First-principles data

r²SCAN+rVV10 predicts that AlS (C2/m) has a calculated energy band gap of 2.00 eV.